Computed values

KSb (P2₁/c) by DFT-HSE06 → computed Eg 1.23 eV; vs lab value: band gap = 0.9 eV
Zr3TiN4 (Pm-3m) by DFT-PBEsol → aggregate compressional wave velocity VP 8.445 km/s, polycrystalline shear wave velocity 4.906 km/s, θD from the mean sound velocity 722.4 K
DyPb₂SbO₆ (R3) by r²SCAN, an upper bound → E_nonpolar − E_polar 1.2 meV atom⁻¹, polarization switching barrier 6.7 meV atom⁻¹
TiSrNF₃ (Cmc2₁) by DFT-HSE06 → computed Eg 2.38 eV
TiY₃N₄ (Pm3̄m) by DFT-PBE → polycrystalline shear modulus in the Voigt-Reuss-Hill approximation 133.1 GPa, Hill Young's modulus EH 318.9 GPa, frequency of the highest optical mode at Γ in the computed cell 493.1 cm-1, ν (Hill average) 0.198, aggregate compressional wave velocity VP 7.869 km/s, polycrystalline shear wave velocity 4.828 km/s
Hf5Sn3 (P63/mcm) by DFT-r2SCAN → magnetic moment per atom 0.00 μB/atom
Ni₇O₈ (Fm3̄m), u: 7.0, double counting: fixed, kelvin: 1200 by PBEsol+DMFT at 1200 K with U = 7 eV and a fixed double counting → percentage of magnetic-ion-derived states at the poorer edge of the DMFT gap Eg, reported as 0 if Eg is zero or set by a wide band 5 %
NbRu2Al (P4/mmm) by SevenNet-0 (machine-learned potential) → bulk elastic modulus 231 GPa
AgHgSBr (Pmma) by r²SCAN+D4 → crystal density 6.58 g/cm3, decomposition energy ΔEd (compound minus competing phases) -19 meV atom⁻¹; vs lab value: AgHgSBr (orthorhombic): density = 6.59 g/cm³ (X-ray density)
InGa2Se3 (Cm) by DFT-r2SCAN → atomic volume 27.4 Å^3/atom
AgNa₂Sb (R3m) by r²SCAN+rVV10 → magnetic moment per atom 0.00 μB/atom
alpha-BiB3O6 (C2) by r²SCAN, of the electrons alone, at long wavelengths → index of refraction (n) 1.820, linear birefringence 0.166; vs lab value: refractive index = 1.919 (single crystal, greatest principal value)